Calculated properties

r2SCAN gives HfZr2Ti3Nb3Pd3 (Cmm2) a unit-cell volume (Z = 2) of 427.2 Å³.